{"compound": "CaCrF5", "space_group": "P212121", "method": "r2SCAN+U", "magnetization [T]": 0.39}
{"compound": "Sc3Cu2Ga2", "space_group": "Immm", "method": "r2SCAN", "magnetization [T]": 0.049, "spin polarisation at the Fermi level [%]": 24}
{"compound": "Ba2MgMo4O10(SeO3)4", "space_group": "P1", "method": "r2SCAN+U", "magnetization [T]": 0.047}
{"compound": "K2BiF8", "space_group": "C2/m", "method": "r2SCAN", "magnetization [T]": 0.058}
{"compound": "Rb2CaIrO6", "space_group": "Fm-3m", "method": "r2SCAN", "magnetization [T]": 0.068, "spin polarisation at the Fermi level [%]": 68}
{"compound": "AgMnO3", "space_group": "Im-3", "method": "r2SCAN+U", "magnetization [T]": 0.79, "spin polarisation at the Fermi level [%]": 99}
{"compound": "inverse Heusler Fe2RhSi", "method": "r2SCAN", "magnetization [T]": 1.24, "spin polarisation at the Fermi level [%]": 32}
{"compound": "ZnNi4O6", "space_group": "Cmcm", "method": "r2SCAN+U", "magnetization [T]": 0.23, "spin polarisation at the Fermi level [%]": 98}